Computed values

BiScO4 (bismuth scandium oxide) [Cmmm], (131)-oriented surface by r²SCAN -> surface formation energy 0.86 J m⁻²
PrYCo4 intermetallic [F-43m], (331)-oriented surface by r²SCAN -> surface formation energy 1.25 J m⁻²
FeGa2Ge (iron gallium germanide) [P42nm], (110)-oriented surface, spin-restricted by r²SCAN -> surface formation energy 1.24 J m⁻²
RuB [P-6m2], (11-20) surface, 5.7 Å film by PBEsol -> surface formation energy 3.43 J m⁻²
Hf2Zr2NbN5 (hafnium zirconium niobium nitride) [I4mm], (110)-oriented surface, 9.0 Å slab by r²SCAN -> surface formation energy 1.50 J m⁻²
FeAl5 intermetallic [Pmma], (001)-oriented surface, 20.8 Å slab by LDA (remark: doubtful: it includes the strain energy of another functional's geometry) -> surface formation energy 1.46 J m⁻²
Ta2MoPd intermetallic [P4/mmm], (110)-oriented surface, 9.1 Å slab by r²SCAN+SOC -> surface formation energy 2.34 J m⁻²
(100)-oriented Cd2SeTe surface [P4/nmm], 4.2 Å slab by r²SCAN -> surface formation energy 0.30 J m⁻²
BiSc2O2 (bismuth scandium oxide) [I4/mmm], (001)-oriented surface by PBEsol -> surface formation energy 0.90 J m⁻²
FeSiB [Cmcm], (131) surface by r²SCAN -> surface formation energy 0.95 J m⁻²
Hg3InI4 (mercury indium iodide) [Cmcm], (101)-oriented surface by r²SCAN+rVV10 -> surface formation energy 0.18 J m⁻²
CaAl2S4 [Fddd], (112) surface by r²SCAN -> surface formation energy 0.53 J m⁻²
CsBi2Br7 [P-1], (010) surface, ending in Br over Br and Cs by r²SCAN+rVV10 -> surface formation energy 0.15 J m⁻²
Ir3Co4Pt intermetallic [P4mm], (110)-oriented surface, 9.3 Å slab by PBEsol -> surface formation energy 2.93 J m⁻²
(11-20)-oriented CdAl4Sb4S surface [R3m], 8.7 Å slab by r²SCAN -> surface formation energy 0.58 J m⁻²
NbV2O6 (niobium vanadium oxide) [P42/mnm], (101)-oriented surface by r²SCAN -> surface formation energy 1.04 J m⁻²
(100)-oriented tetragonal YOCl surface, 5.8 Å slab by PBEsol -> surface formation energy 0.93 J m⁻²
V8Sn intermetallic [R-3], (11-23)-oriented surface by PBEsol -> surface formation energy 2.49 J m⁻²
Mg6TiO8 (magnesium titanium oxide) [Fm-3m], (100)-oriented surface by r²SCAN -> surface formation energy 1.06 J m⁻²
AgAl7 intermetallic [R-3m], (11-20)-oriented surface, 5.7 Å slab by HSEsol (remark: doubtful: it includes the strain energy of another functional's geometry) -> surface formation energy 1.07 J m⁻²
Gd4PbSb2 (gadolinium lead antimonide) [I-42d], (310)-oriented surface by r²SCAN+rVV10 -> surface formation energy 1.10 J m⁻²
HfRhAl intermetallic [Pnma], (001)-oriented surface, 11.2 Å slab by r²SCAN -> surface formation energy 2.02 J m⁻²
(100)-oriented NdSF surface [P4/nmm], terminated by half a plane of NdSF over NdSF by r²SCAN -> surface formation energy 1.04 J m⁻²
Gd3InTa12O36 [Cm], (110) surface by r²SCAN -> surface formation energy 1.25 J m⁻²
SrCaAl2Si2N6 [P1], (010) surface by r²SCAN -> surface formation energy 1.47 J m⁻²
NdRuSi2 [P21/m], (100) surface by r²SCAN -> surface formation energy 1.49 J m⁻²
(110)-oriented andalusite-type Al2GeO5 surface by r²SCAN -> surface formation energy 0.77 J m⁻²
(010)-oriented In3P2As surface [Cc], 12.6 Å slab by r²SCAN -> surface formation energy 0.64 J m⁻²
(010)-oriented GaTi4SbO12 surface [Immm] by r²SCAN -> surface formation energy 1.06 J m⁻²
Cs5CuAs2 (cesium copper arsenide) [R-3m], (10-10)-oriented surface, 5.3 Å slab by PET-OMat-S+D3(BJ) (machine-learned potential) -> surface formation energy 0.27 J m⁻²
BaIr2Si2 (barium iridium silicide) [P21/c], (001)-oriented surface by r²SCAN -> surface formation energy 1.29 J m⁻²
V5Mo2 intermetallic [C2/m], (100)-oriented surface, 9.0 Å slab by r²SCAN -> surface formation energy 3.08 J m⁻²